{"compound": "NaReSiN4", "space_group": "I-4", "method": "GGA-PBE", "conventional cell volume [Å³]": 226.4, "number of formula units Z": 2, "volume per atom [Å³]": 16.17}
{"compound": "BIr3Ru", "space_group": "P3m1, trigonal", "method": "r²SCAN", "conventional cell volume (Z = 1) [Å³]": 62.95}
{"compound": "Ge3MoP5", "space_group": "P63/mmc, hexagonal", "method": "r²SCAN", "conventional cell volume [Å³]": 744.1, "number of formula units Z": 4}
{"compound": "BPtSr", "space_group": "P213, cubic", "method": "r²SCAN", "conventional cell volume (12 atoms) [Å³]": 223.2}